Computed values

Formula & Symmetry & Theory & Figure of merit zT at 600 K and optimal hole doping, with κl scaled from its 300 K value \\
\hline
rhombohedral ScNbNi₂Ge₂ & R3m, No. 160 & derived from AMSET without the carriers' screening of phonons (r²SCAN's bands fitted to HSE06's, with spin-orbit coupling), and from the phonons' Boltzmann equation (r²SCAN) & 0.356 \\